Calculated properties

formula & space group & method & enthalpy of formation [eV per atom] \\
\hline
Ba$_{2}$Ag$_{2}$In$_{3}$ & C2/m & r2SCAN meta-GGA & -0.40 \\
MgPtGa & P$\bar{6}$m2 & DFT (PBEsol) & -0.65 \\